{"compound": "NaCl", "space_group": "R3m", "method": "DFT (LDA)", "net magnetic moment [μB per atom]": 0.00}
{"compound": "Fe2TaSi", "space_group": "Fm-3m", "method": "DFT-PBE", "net magnetic moment [μB per atom]": 0.00}
{"compound": "LaAuSi", "space_group": "I-4m2", "method": "DFT (r2SCAN)", "net magnetic moment [μB per atom]": 0.00}
{"compound": "SiO2", "space_group": "P6/mmm", "method": "hybrid DFT (HSE06)", "net magnetic moment [μB per atom]": 0.00}
{"compound": "CsBa3Ge24", "space_group": "Fm-3m", "method": "DFT (r2SCAN)", "net magnetic moment [μB per atom]": 0.00}
{"compound": "inverse spinel Mg2TiO4", "space_group": "Imma", "method": "DFT (r2SCAN)", "net magnetic moment [μB per atom]": 0.00}
{"compound": "Ca2ZnGe2OS6", "space_group": "P-421m", "method": "DFT (r2SCAN)", "net magnetic moment [μB per atom]": 0.00}
{"compound": "Sc4CI4Cl", "space_group": "C2/m", "method": "r2SCAN+rVV10", "net magnetic moment [μB per atom]": 0.00}
{"compound": "ZrAlFe4", "space_group": "F-43m", "system": "superlattice with 1/1 periodicity", "method": "LDA (VWN)", "net magnetic moment [μB per atom]": 0.93}
{"compound": "ScI3", "space_group": "R-3", "method": "HSE06+D3", "net magnetic moment [μB per atom]": 0.00}
{"compound": "Zn2GeSe4", "space_group": "I-4", "method": "r2SCAN+rVV10", "net magnetic moment [μB per atom]": 0.00}
{"compound": "Li4ZrPt3Au2", "space_group": "P4/mmm", "method": "DFT (r2SCAN)", "net magnetic moment [μB per atom]": 0.00}
{"compound": "BaUO3", "space_group": "Pnma", "method": "r2SCAN+rVV10", "net magnetic moment [μB per atom]": 0.40}
{"compound": "AgCNi3", "space_group": "Pm-3m", "method": "DFT-PBE", "net magnetic moment [μB per atom]": 0.00}
{"compound": "MnCrO3(OH)", "space_group": "Cc", "method": "r2SCAN+U", "net magnetic moment [μB per atom]": 0.86}
{"compound": "K3Sc2V3O12", "space_group": "Ia-3d", "method": "DFT (r2SCAN)", "net magnetic moment [μB per atom]": 0.00}
{"compound": "BiZnO2Cl", "space_group": "P4mm", "method": "r2SCAN+rVV10", "net magnetic moment [μB per atom]": 0.00}
{"compound": "Li2Pd5F12", "space_group": "Immm", "method": "DFT (r2SCAN)", "net magnetic moment [μB per atom]": 0.00}
{"compound": "LuScAs2", "space_group": "R-3m", "method": "r2SCAN+rVV10", "net magnetic moment [μB per atom]": 0.00}
{"compound": "FeSbO3", "space_group": "R3m", "method": "r2SCAN+U", "net magnetic moment [μB per atom]": 0.00}
{"compound": "scheelite-type CaSeO4", "method": "hybrid DFT (HSE06)", "net magnetic moment [μB per atom]": 0.00}
{"compound": "CsCuHfTe3", "space_group": "Cmcm", "method": "DFT-PBE", "net magnetic moment [μB per atom]": 0.00}
{"compound": "Pd2As", "space_group": "Fm-3m", "method": "DFT-PBEsol", "net magnetic moment [μB per atom]": 0.00}
{"compound": "Li7Cu2Ga", "space_group": "Imma", "method": "DFT (r2SCAN)", "net magnetic moment [μB per atom]": 0.00}
{"compound": "LiSn2Se3", "space_group": "C2/c", "method": "r2SCAN+rVV10", "net magnetic moment [μB per atom]": 0.00}
{"compound": "AgBi2FeS5", "space_group": "P2/m", "method": "DFT (r2SCAN)", "net magnetic moment [μB per atom]": 0.00}
{"compound": "CsAlGe2Te6", "space_group": "P1", "method": "DFT-PBE", "net magnetic moment [μB per atom]": 0.00}
{"compound": "Li2CaTa2O7", "space_group": "I4/mmm", "method": "r2SCAN+rVV10", "net magnetic moment [μB per atom]": 0.00}
{"compound": "CrO2", "space_group": "Pa-3", "method": "DFT (r2SCAN)", "net magnetic moment [μB per atom]": 0.67, "measured": "CrO2 (P42/mnm): saturation moment per atom = 0.69 μB (low-temperature saturation value)"}
{"compound": "ordered Na0.5Li0.5SiC2", "space_group": "P3m1", "method": "DFT (r2SCAN)", "net magnetic moment [μB per atom]": 0.00}
{"compound": "KHCO2", "space_group": "Cmcm", "method": "DFT (r2SCAN)", "net magnetic moment [μB per atom]": 0.00}
{"compound": "H2O", "space_group": "P42nm", "method": "r2SCAN+rVV10", "net magnetic moment [μB per atom]": 0.00}